Task: estimate the DFT-LDA result for In₄SiCS₂ (I4̄2m, tetragonal).
Answer: cell volume (16 atoms) 370.0 Å³

Task: estimate the PET-MAD-S 1.6 (machine-learned potential) result for Au₂CdSiTe₄ (I4̄2m, tetragonal).
Answer: unit cell volume 493.0 Å³, number of atoms in the cell 16 and volume per atom 30.81 Å³

Task: estimate the r²SCAN result for Zn₄Sn₃SiP₈ (C2, monoclinic).
Answer: unit-cell volume 691.7 Å³ and number of formula units Z 2

Task: estimate the r²SCAN result for Ti4Zn3Hg (I4/mmm).
Answer: volume of the conventional unit cell (16 atoms) 259.5 Å³

Q: What does r²SCAN give for CuS (Amm2, orthorhombic)?
A: The unit-cell volume is 201.6 Å³, the number of formula units Z is 6 and the volume per atom is 16.80 Å³.

Task: estimate the PET-MAD-S 1.6 (machine-learned potential) result for Fr₂AgGaF₆ (Fm3̄m, cubic).
Answer: conventional cell volume (Z = 4) 727.3 Å³

Q: What does DFT-LDA give for Tl₂TeCl₄Br₂ (I4/mmm, tetragonal)?
A: The volume of the unit cell is 484.9 Å³, the number of formula units Z is 2 and the volume per atom is 26.94 Å³.

Task: estimate the BLYP result for CdZn₄S₅ (R3m, rhombohedral).
Answer: cell volume (hexagonal axes) 674.6 Å³, number of atoms in the cell 30 and volume per atom 22.49 Å³

Q: What does r²SCAN give for Ca₂SiO₄ (Pna2₁, orthorhombic)?
A: The unit-cell volume is 361.5 Å³ and the number of formula units Z is 4.

Task: estimate the r2SCAN+rVV10 result for Fr₂TlLaCl₆ (Fm3̄m, cubic).
Answer: unit-cell volume 1538 Å³ and number of atoms in the cell 40

Task: estimate the r²SCAN result for CoNiGeSi (Pmm2, orthorhombic).
Answer: conventional cell volume 47.55 Å³ and number of formula units Z 1

Q: What does r²SCAN give for NaPdAs (I4/mmm)?
A: The unit cell volume (12 atoms) is 244.0 Å³.

Q: What does B1WC give for PbO (P6₃/mmc, hexagonal)?
A: The unit cell volume (Z = 2) is 67.60 Å³.

Task: estimate the r²SCAN result for Sc2GeSe (R-3m).
Answer: conventional cell volume (hexagonal axes, Z = 3) 251.6 Å³ and volume per atom 20.97 Å³

Task: estimate the r²SCAN result for TaMoIr₂ (I4̄m2, tetragonal).
Answer: volume of the conventional unit cell (8 atoms) 122.8 Å³

Task: estimate the r²SCAN result for ScBiS₃ (P2₁/m, monoclinic).
Answer: cell volume V 259.9 Å³, number of formula units Z 2 and volume per atom 25.99 Å³